DFT results

r²SCAN+U gives V2CrGaO6 in P1 a total magnetic moment of 0.00 μB per formula unit.
HSEsol predicts that VHfBa2O6 in P4/mmm (remark: another spin order may be lower) has a total magnetic moment of 1.0 μB per formula unit.
r²SCAN+rVV10 gives Nb3Ru2Ba6TlO18 in P-3m1 (remark: the magnetic order is undecided) a total magnetic moment of 4.00 μB per formula unit.
r²SCAN+rVV10 gives AuTlS in Cmcm a total magnetic moment of 0.00 μB per formula unit.
r2SCAN gives CrAu3 in Pm-3m a total magnetic moment of 4.65 μB per formula unit.
r2SCAN gives NaBSe2 in C2/m a total magnetic moment of 0.00 μB per formula unit.
r2SCAN predicts that Cu2Pt in P-3m1 has a total magnetic moment of 0.00 μB per formula unit.
r2SCAN gives TiCaO3 in R3c a total magnetic moment of 0.00 μB per formula unit.
r2SCAN predicts that Ba3B2 in P4/mbm has a total magnetic moment of 0.00 μB per formula unit.
r2SCAN gives In2Sr3Ge in Cmcm a total magnetic moment of 0.00 μB per formula unit.
r2SCAN predicts that Cu2MgSiS4 in Pmn21 has a total magnetic moment of 0.00 μB per formula unit.
r²SCAN+rVV10 predicts that CuLaI in P-3m1 has a total magnetic moment of 0.00 μB per formula unit.